Calculated properties

Q: What does PBEsol+DMFT give for CaZr2Ru2 (I4/mmm, tetragonal)?
A: The Sommerfeld constant is 7.170 mJ/(mol K²).

Task: estimate the PET-OMAD-S (machine-learned potential) result for SnGeSi2O8 (Cmm2, orthorhombic).
Answer: lowest zone-center optical phonon frequency (negative if imaginary) 154.9 cm^-1, mean linear expansion coefficient α at 300 K 5.221 ×10⁻⁶ K⁻¹, Grüneisen parameter at 300 K 1.238, Cp(300 K) 199.0 J/(mol K) and entropy at 298.15 K 151.7 J/(mol K)

Task: estimate the r²SCAN result for PrPdPb (P-62m) (remark: 4f levels left out).
Answer: ΔE_hull 0.0 meV per atom, electronic DOS g(EF) 0.37 per eV per atom, Sommerfeld constant without mass enhancement 2.64 mJ/(mol K²), density ρ 10.3 g/cm³ and DFT+SOC formation energy -0.810 eV per atom

Q: What does r²SCAN give for WFe14Si (Cmmm, orthorhombic)?
A: The ΔE_hull is 57 meV per atom, the cohesive energy Ec is 4.88 eV per atom, the electronic DOS g(EF) is 0.58 per eV per atom, the Sommerfeld constant without mass enhancement is 22.1 mJ/(mol K²), the density ρ is 8.71 g/cm³ and the DFT+SOC formation energy is -0.009 eV per atom.

Task: estimate the r²SCAN result for zeta-Ti4N3.
Answer: vib. entropy (50 K) 2.1 J/(mol K), vib. entropy (100 K) 15.4 J/(mol K), vib. entropy (200 K) 62.3 J/(mol K), vib. entropy (298 K) 108.5 J/(mol K), vib. entropy (600 K) 212.1 J/(mol K) and vib. entropy (1000 K) 296.8 J/(mol K)

Task: estimate the PBEsol+DMFT result for a HfNi4P2(001) slab (P4_2/mnm, tetragonal) (3.5 Å thick film).
Answer: Sommerfeld constant 21.301 mJ/(mol K²)

Q: What does r²SCAN give for MoCrNiRh (Pmmm, orthorhombic)?
A: The ΔE_hull is 97 meV per atom, the cohesive energy Ec is 4.82 eV per atom, the electronic DOS g(EF) is 0.68 per eV per atom, the Sommerfeld constant without mass enhancement is 6.44 mJ/(mol K²) and the density ρ is 9.85 g/cm³.

Q: What does r²SCAN give for Y6CO2N3 (C2/m, monoclinic)?
A: The ΔE_hull is 0.0 meV per atom, the cohesive energy Ec is 6.57 eV per atom, the electronic DOS g(EF) is 0.13 per eV per atom, the Sommerfeld constant without mass enhancement is 3.7 mJ/(mol K²) and the density ρ is 5.84 g/cm³.

Task: estimate the r²SCAN result for Pt2Zn4GaAl (P-6m2, hexagonal).
Answer: ΔE_hull 21 meV per atom, cohesive energy Ec 3.48 eV per atom, electronic DOS g(EF) 0.21 per eV per atom, Sommerfeld constant without mass enhancement 3.92 mJ/(mol K²), density ρ 10 g/cm³ and DFT+SOC formation energy -0.513 eV per atom

Task: estimate the r²SCAN result for AgPd2O4 (C2/m, monoclinic).
Answer: ΔE_hull 123 meV per atom, cohesive energy Ec 3.56 eV per atom, electronic DOS g(EF) 0.44 per eV per atom, Sommerfeld constant without mass enhancement 7.35 mJ/(mol K²) and density ρ 6.70 g/cm³

Q: What does r2SCAN, harmonic give for LiTaO2 (P6_3/mmc, hexagonal) (element: Li)?
A: The r2SCAN first phonon gap ω_top/ω_bottom (no gap = 1) is 1, the zero-point energy (r2SCAN) is 70.1 meV per atom, the entropy of lattice vibrations at 298 K at the r2SCAN level is 63.6 J/(mol K), the mean vibration frequency of lithium atoms with the r²SCAN meta-GGA is 340 cm^-1, the average force constant of the Li atoms from the r2SCAN meta-GGA is 50 N/m and the r2SCAN rms vibrational amplitude of Li per Cartesian direction at 0 K is 0.0868 angstrom.

Q: What does r²SCAN give for Ca2Ag3RuO6 (C2/m, monoclinic)?
A: The vib. entropy (50 K) is 40 J/(mol K), the vib. entropy (100 K) is 101 J/(mol K), the vib. entropy (200 K) is 211 J/(mol K), the vib. entropy (298 K) is 301 J/(mol K), the vib. entropy (600 K) is 487 J/(mol K) and the vib. entropy (1000 K) is 635 J/(mol K).

Task: estimate the r²SCAN result for Zr3Co8Cu (R3m, rhombohedral).
Answer: ΔE_hull 47 meV per atom, cohesive energy Ec 5.07 eV per atom, electronic DOS g(EF) 0.97 per eV per atom, Sommerfeld constant without mass enhancement 27.5 mJ/(mol K²) and density ρ 8.37 g/cm³

Task: estimate the PBEsol+DMFT result for SnTi2CGe2 (I-4m2, tetragonal).
Answer: Sommerfeld constant 7.464 mJ/(mol K²)

Task: estimate the r²SCAN result for BaSbF5 (Pbcm, orthorhombic).
Answer: isochoric heat capacity CV at T = 50 K 48.3 J/(mol K), isochoric heat capacity CV at T = 100 K 92.4 J/(mol K), isochoric heat capacity CV at T = 200 K 137.9 J/(mol K), isochoric heat capacity CV at T = 298 K 155.4 J/(mol K), isochoric heat capacity CV at T = 600 K 169.4 J/(mol K) and isochoric heat capacity CV at T = 1000 K 172.9 J/(mol K)

Q: What does r2SCAN, quasi-harmonic to first order, at constant pressure, with the electrons' part, if any give for MgMn4S5 (I4/mmm)?
A: The r2SCAN-calculated heat capacity Cp at 300 K is 238 J/(mol K).

Q: What does PBEsol+DMFT give for a (001) film of Rh2Ni3 (about 13 Å thick ({110} on the underlying cubic axes), with Pt for the outermost Ni)?
A: The Sommerfeld constant is 34.980 mJ/(mol K²).

Q: What does PBEsol+DMFT give for W2Mo2Ni (P1, triclinic)?
A: The Sommerfeld constant is 14.060 mJ/(mol K²).

Task: estimate the r²SCAN result for Ba2ScTiO6 (Fm-3m).
Answer: lowest zone-center optical phonon frequency (negative if imaginary) 120.2 cm^-1, mean linear expansion coefficient α at 300 K 9.383 ×10⁻⁶ K⁻¹, Grüneisen parameter at 300 K 1.647, Cp(300 K) 216.8 J/(mol K) and entropy at 298.15 K 235.1 J/(mol K)

Task: estimate the r²SCAN result for AgAu3Zn (P-1, triclinic).
Answer: ΔE_hull 0.0 meV per atom, cohesive energy Ec 3.06 eV per atom, electronic DOS g(EF) 0.26 per eV per atom, Sommerfeld constant without mass enhancement 3.00 mJ/(mol K²), density ρ 15.17 g/cm³ and DFT+SOC formation energy -0.143 eV per atom

Task: estimate the r2SCAN+rVV10 result for Sr4SbAs2 (I-42d, tetragonal).
Answer: ΔE_hull 56 meV per atom, cohesive energy Ec 3.66 eV per atom, electronic DOS g(EF) 0.84 per eV per atom, Sommerfeld constant without mass enhancement 13.86 mJ/(mol K²), density ρ 4.67 g/cm³ and DFT+SOC formation energy -1.280 eV per atom

Q: What does r2SCAN+rVV10 give for CaLa2N (R-3m)?
A: The ΔE_hull is 46 meV per atom, the cohesive energy Ec is 4.63 eV per atom, the electronic DOS g(EF) is 0.81 per eV per atom, the Sommerfeld constant without mass enhancement is 7.64 mJ/(mol K²) and the density ρ is 4.59 g/cm³.

Task: estimate the r²SCAN result for LaPt2Ga2 (I4/mmm, tetragonal).
Answer: ΔE_hull 87 meV per atom, cohesive energy Ec 5.18 eV per atom, electronic DOS g(EF) 0.64 per eV per atom, Sommerfeld constant without mass enhancement 7.50 mJ/(mol K²), density ρ 11.35 g/cm³ and DFT+SOC formation energy -0.967 eV per atom

Task: estimate the PBEsol+DMFT result for Pd2Co3Ni2 (R3m, rhombohedral).
Answer: Sommerfeld constant 210.98 mJ/(mol K²)